r²SCAN run on CuLi3Np2S6 (space group C2/m) finished: electron DOS effective mass = 11 m_0, electron effective density of states (Nc) at 300 K = 9.2e+20 cm^-3, energy of the next same-spin conduction band above the lowest conduction band = 0.00 eV, hole eff. mass = 4.1 m_0, DOS effective mass m*_DOS (holes) = 3.5 m_0, effective density of states in the valence band at 300 K = 1.7e+20 cm^-3
r²SCAN run on F6PbPt (space group R-3m) finished: electron DOS effective mass = 1.6 m_0, electron effective density of states (Nc) at 300 K = 5.2e+19 cm^-3, energy distance from the lowest conduction band to the next = 0.00 eV, hole eff. mass = 2.2 m_0, DOS effective mass m*_DOS (holes) = 6.7 m_0, effective density of states in the valence band at 300 K = 4.3e+20 cm^-3
r²SCAN run on CsHg(NO3)Cl2 (space group P63/mmc) finished: electron DOS effective mass = 1.2 m_0, electron effective density of states (Nc) at 300 K = 3.1e+19 cm^-3, energy distance from the lowest conduction band to the next = 0.18 eV, DOS effective mass m*_DOS (holes) = 27 m_0, effective density of states in the valence band at 300 K = 3.6e+21 cm^-3, energy offset between the first and second valence bands = 0.00 eV
r²SCAN run on BaCu2EuF2Se2 (space group P4mm) finished: electron DOS effective mass = 0.20 m_0, electron effective density of states (Nc) at 300 K = 2.3e+18 cm^-3, energy of the next same-spin conduction band above the lowest conduction band = 0.11 eV, E_CBM(opposite spin) − E_CBM = 0.20 eV, DOS effective mass m*_DOS (holes) = 26 m_0, effective density of states in the valence band at 300 K = 3.3e+21 cm^-3
r²SCAN run on HfHo3Na3S8 (space group R-3m) finished: electron DOS effective mass = 0.72 m_0, electron effective density of states (Nc) at 300 K = 1.5e+19 cm^-3, energy distance from the lowest conduction band to the next = 0.15 eV, hole eff. mass = 0.89 m_0, DOS effective mass m*_DOS (holes) = 2.1 m_0, effective density of states in the valence band at 300 K = 7.7e+19 cm^-3
r²SCAN run on BrClCu4I2 (space group I-42m) finished: electron DOS effective mass = 0.22 m_0, electron effective density of states (Nc) at 300 K = 2.6e+18 cm^-3, energy distance from the lowest conduction band to the next = 2.04 eV, hole eff. mass = 1.2 m_0, DOS effective mass m*_DOS (holes) = 2.5 m_0, effective density of states in the valence band at 300 K = 1e+20 cm^-3
r²SCAN+U run on Mg30NiO32Sr (space group P4/mmm) finished: electron DOS effective mass = 9.3 m_0, electron effective density of states (Nc) at 300 K = 7.1e+20 cm^-3, energy of the next same-spin conduction band above the lowest conduction band = 0.07 eV, E_CBM(opposite spin) − E_CBM = 0.65 eV, hole eff. mass = 12 m_0, DOS effective mass m*_DOS (holes) = 5.3 m_0
r²SCAN+U run on Mn(BF4)F (space group C2/c) finished: electron DOS effective mass = 0.66 m_0, electron effective density of states (Nc) at 300 K = 1.3e+19 cm^-3, energy of the next same-spin conduction band above the lowest conduction band = 0.37 eV, hole eff. mass = 8.8 m_0, DOS effective mass m*_DOS (holes) = 13 m_0, effective density of states in the valence band at 300 K = 1.2e+21 cm^-3
r²SCAN+rVV10 run on C11H15N3O5 (space group P-1) finished: electron DOS effective mass = 4.9 m_0, electron effective density of states (Nc) at 300 K = 2.7e+20 cm^-3, energy distance from the lowest conduction band to the next = 0.19 eV, DOS effective mass m*_DOS (holes) = 22 m_0, effective density of states in the valence band at 300 K = 2.6e+21 cm^-3, energy offset between the first and second valence bands = 0.00 eV
r²SCAN run on AlO24P6Ta3 (space group R3) finished: electron DOS effective mass = 6.1 m_0, electron effective density of states (Nc) at 300 K = 3.7e+20 cm^-3, energy distance from the lowest conduction band to the next = 0.00 eV, hole eff. mass = 8.6 m_0, DOS effective mass m*_DOS (holes) = 6.3 m_0, effective density of states in the valence band at 300 K = 4e+20 cm^-3
r²SCAN+rVV10 run on Au3NaSe4Zr (space group P-43m) finished: electron DOS effective mass = 0.10 m_0, electron effective density of states (Nc) at 300 K = 8.3e+17 cm^-3, energy distance from the lowest conduction band to the next = 1.83 eV, hole eff. mass = 0.62 m_0, DOS effective mass m*_DOS (holes) = 1.3 m_0, effective density of states in the valence band at 300 K = 3.7e+19 cm^-3
r²SCAN run on Ca2LaRuO6 (space group P21/c) finished: electron DOS effective mass = 5.7 m_0, electron effective density of states (Nc) at 300 K = 3.4e+20 cm^-3, energy of the next same-spin conduction band above the lowest conduction band = 0.00 eV, hole eff. mass = 6.4 m_0, DOS effective mass m*_DOS (holes) = 4.9 m_0, effective density of states in the valence band at 300 K = 2.7e+20 cm^-3